Calculated properties

Compound & Space group & Method & Electronic specific heat coefficient [mJ/(mol K²)] \\
\hline
MgYNiCu & F-43m & PBEsol+DMFT & 6.744 \\